Simulation summary

| Formula | Space group | Functional | Lattice vibrational free energy at 50 K [meV per atom] | Lattice vibrational free energy at 100 K [meV per atom] | Lattice vibrational free energy at 200 K [meV per atom] | Lattice vibrational free energy at 298 K [meV per atom] | Lattice vibrational free energy at 600 K [meV per atom] | Lattice vibrational free energy at 1000 K [meV per atom] |
|---|---|---|---|---|---|---|---|---|
| BaRhIn2 | Cmcm | r²SCAN | 17 | 10 | -20 | -62 | -234 | -523 |
| Li2BeF4 | R-3 | r²SCAN | 74 | 73 | 65 | 50 | -31 | -192 |